r2SCAN+rVV10 gives NaMgF3 (Pm-3m) a cell volume (5 atoms) of 58.10 Å³. GGA-PBE predicts that TbPd2P2 (I4/mmm) has a volume of the conventional unit cell (Z = 2) of 167.3 Å³.